## Pt2VGa (P4/mmm)
r2SCAN + spin-orbit coupling results
orbital contribution to the V magnetic moment with spins oriented along the c axis: -0.004 Bohr magnetons
orbital moment of V for a-axis magnetisation: 0.042 Bohr magnetons

## Na2CeMnCl8 (P2/m)
r2SCAN + spin-orbit coupling results
Ce orbital moment for magnetization along [3 0 −2]: -0.095 Bohr magnetons

## Cu2V2O7 (C2/m)
r2SCAN + spin-orbit coupling results
Cu orbital magnetic moment (spin quantization axis along [0.59 0 1]): 0.030 Bohr magnetons
μ_orb of Cu (spins ∥ b): 0.030 Bohr magnetons

## Ni3Pd3Se8 (R-3m)
r2SCAN + spin-orbit coupling results
orbital contribution to the Pd magnetic moment with spins oriented along the c axis: 0.004 Bohr magnetons
orbital moment of Pd for a-axis magnetisation: 0.005 Bohr magnetons